Simulation summary

When CoMnSe4 [P2/m] is calculated with r2SCAN+rVV10, the electron occupation of the 3d subshell per cobalt atom is 7.7, the Co 3d-band center vs. E_F (occupied states) is -1.72 eV, the electron occupation of the 3d subshell per manganese atom is 5.4, the Mn 3d-band center vs. E_F (occupied states) is -3.31 eV, the electron occupation of the 4p subshell per selenium atom is 4.4 and the Se 4p-band center vs. E_F (occupied states) is -3.25 eV. When Li2Ba2CeO5 [C2/m] is calculated with r²SCAN, the Pugh's ductility index (B/G) is 1.86, the longitudinal sound velocity v_L is 4.97 km/s, the transverse sound velocity is 2.78 km/s, the mean sound velocity v_m is 3.09 km/s, the characteristic Debye temperature Θ is 373 K and the glass limit of κ_lat is 0.96 W/m-K. When Ti2Co2IrPtZn2 [P-4m2] is calculated with r²SCAN, the ⟨q_Bader⟩(Ti) is 1.51 e, the ⟨q_Bader⟩(Co) is -0.21 e, the ⟨q_Bader⟩(Ir) is -1.62 e, the ⟨q_Bader⟩(Pt) is -1.56 e and the ⟨q_Bader⟩(Zn) is 0.28 e. We ran r²SCAN on Ge2WO5 [C2] and found that its net spin moment is 0.00 μB per atom. We ran r²SCAN on Ca2Ru2Al [Immm] and found that its crystal density is 4.92 g/cm^3, its decomposition energy (negative if stable) is 89 meV per atom, its cohesion energy is 4.27 eV per atom and its N(E_F) is 0.42 per eV per atom. When K3PO4 [Pnma] is calculated with r²SCAN (remark: without LO-TO splitting), the top zone-centre optical mode is 1050 1/cm. We ran r²SCAN on Fe5SiC [Cmc21] and found that its μ_0M is 1.83 T and its spin polarisation at the Fermi level is -33 %. When a (031)-oriented AuV2S4 surface [Imm2] (S termination above S and V) is calculated with r²SCAN, the WF is 5.70 eV.